Calculated properties

(10-10)-oriented hexagonal Nb2CuAl3 surface [No. 194], film 4.4 angstroms in thickness / DFT (r2SCAN) (remark: doubtful: the k-mesh, or the interpolation on it, may be too coarse) / work function Φ 4.2 eV
ZrAuGa [P-6m2], (10-10) surface, ending in Au over Zr / DFT (r2SCAN) / work function Φ 5.0 eV
Sr2PtGe [P21/m], (10-1) surface, ending in Sr over Sr and PtGe / DFT (r2SCAN) / work function Φ 1.8 eV
(011)-oriented orthorhombic SrAg2InGe surface [No. 44], Sr-terminated, with In beneath / DFT (r2SCAN) / work function Φ 2.3 eV
Pd13Ge2 [P-1], (1-21) surface, ending in Pd13Ge2 over Pd13Ge2 / DFT (r2SCAN) / work function Φ 5.0 eV
(110)-oriented monoclinic Y5Ir2 surface [No. 15], Y-terminated, with Ir beneath / DFT (r2SCAN) / work function Φ 3.0 eV
(010)-oriented monoclinic CaY5Se6 surface [No. 12], film 6.0 angstroms in thickness / BEEF-vdW / work function Φ 3.2 eV
Sb4SSeTe4, neutral vacant Sb site (site 4 of 4) in a sheet, calculated in a cell of 20 atoms / DFT-PBEsol (remark: doubtful) / work function Φ 5.2 eV
(100)-oriented tetragonal Ta2NbGa2 surface [No. 127], film 10.3 angstroms in thickness / BEEF-vdW / work function Φ 4.6 eV
(001)-oriented γ''-NbNi3 surface, terminated by 2 Ni, with NbNi beneath / DFT (r2SCAN) / work function Φ 4.3 eV
(102)-oriented tetragonal LaNiN surface [No. 131], non-spin-polarized / DFT (r2SCAN) / work function Φ 2.7 eV
(100)-oriented B2 WMo surface, terminated by half a plane of Mo, with W beneath / DFT (r2SCAN) / work function Φ 2.9 eV
(20-3)-oriented triclinic PtSi3P2 surface [No. 1], terminated by PtSi1.5P (out of PtSi2P), with SiP beneath / DFT (r2SCAN) / work function Φ 4.8 eV
(110)-oriented cubic Pt7Cu surface [No. 225], terminated by 4 Pt, with Pt3Cu beneath / DFT (r2SCAN) / work function Φ 5.1 eV
LaTiNbIr2 [I-4m2], (001) surface, ending in half a plane of La over Ir / DFT (r2SCAN) / work function Φ 2.6 eV
CoTeS, B-on-S substitution in a sheet, substituted fraction x = 1/12 / hybrid DFT (HSE06) (remark: doubtful) / work function Φ 4.7 eV
(11-20)-oriented hexagonal TaMoN2 surface [No. 187], film 4.3 angstroms in thickness / r2SCAN+SOC / work function Φ 3.8 eV
Pd5Ag [P4/mmm], (101) surface, 10.7 Å film / DFT-PBEsol / work function Φ 4.9 eV
ErPtZn [Pnma], (100) surface, ending in Er over Zn / DFT (r2SCAN) / work function Φ 3.0 eV
(015)-oriented orthorhombic V5InC2 surface [No. 71] / DFT (r2SCAN) / work function Φ 4.0 eV
(221)-oriented cubic HfRe surface [No. 221] / DFT (r2SCAN) / work function Φ 4.2 eV
Y3MnCo8 [R-3m], (01-12) surface / DFT (r2SCAN) / work function Φ 3.5 eV
(100)-oriented tetragonal ZrIn2Ga surface [No. 139], film 8.2 angstroms in thickness / DFT-PBEsol / work function Φ 4.3 eV
Y3ScAg4 [P4/mmm], (001) surface, ending in Y over Ag / DFT (r2SCAN) / work function Φ 3.4 eV
(001)-oriented tetragonal Co4Ga3Ge surface [No. 123], terminated by half a plane of Ge, with Co beneath / DFT (r2SCAN) / work function Φ 4.6 eV
(100)-oriented monoclinic In2SeS surface [No. 10], film 13.9 angstroms in thickness / optPBE-vdW / work function Φ 5.5 eV
(101)-oriented tetragonal Ba2Zn surface [No. 139], terminated by half a plane of Zn, with Ba beneath / r2SCAN+rVV10 / work function Φ 2.8 eV
(100)-oriented tetragonal HfNi2Si2 surface [No. 139], film 3.7 angstroms in thickness / DFT (r2SCAN) / work function Φ 4.5 eV
(10-10)-oriented trigonal Hf6C surface [No. 162] / DFT (LDA) / work function Φ 3.4 eV
(100)-oriented orthorhombic Rb2NiAs2 surface [No. 63], film 10.2 angstroms in thickness / DFT (r2SCAN) / work function Φ 2.6 eV
(021)-oriented orthorhombic Ti3GaC surface [No. 63], terminated by half a plane of Ti, with C beneath / DFT (r2SCAN) / work function Φ 3.3 eV
(11-20)-oriented Nb2SC MAX phase surface, film 4.9 angstroms in thickness / DFT (r2SCAN) / work function Φ 3.9 eV